Crystal  Symmetry  Method  Result
monoclinic SrAgCrTe₃  P2₁/m, monoclinic  r2SCAN+rVV10  magnetic moment 0.00 μB/formula unit
Rb2KAg2Cl5  Immm  r2SCAN+rVV10  total magnetic moment 0.00 μB per formula unit